Simulation summary

Crystal  Space group  Theory  Remark  Net magnetic moment [μB/formula unit]
VMoSe2Te2  P3m1  vdW-DF-cx  another spin order may be lower  0.83
TiCu2Rb2S4  P42/mcm  HSE06  -  0.00
PdNi2  P63/mmc  PBEsol  another spin order may be lower  1.76
Mn2CaTe3  P-3m1  PBEsol  not the ground state  9.46
NbZnGaAl  Pmmm  r2SCAN  -  0.00
Ga2CrO4  P-3m1  TM  another spin order may be lower  3.48
ThCr2Si2-type Co2LaP2  -  r2SCAN  -  0.00
VInF3  Pm-3m  rMS-RPBEl  -  0.00
RhMnNa2P2  P4/nmm  r2SCAN  -  0.00
BiSCl  Pmmn  HSE06+D3  -  0.00
Ag2CsPS4  C2  PBEsol  -  0.00
1T-VSe2  P-3m1  OFR2  -  1.06
NbTi3Hg3AgO12  R-3  r2SCAN  -  0.00
HgPm4Se3  I4/mmm  PBEsol  4f moments left out  0.00
TlK2SbS3  Cm  r2SCAN+rVV10  -  0.00